First-principles data

monoclinic CsAcTiS₄ (P2₁/m, #11)
functional: r2SCAN+rVV10
cesium 5p occupation number per atom: 6.0
band center ε_5p − E_VBM of occupied Cs states: -7.14 eV
actinium 6d occupation number per atom: 1.8
actinium 5f occupation number per atom: 0.5
band center ε_5f − E_VBM of occupied Ac states: -2.85 eV
titanium 3d occupation number per atom: 2.7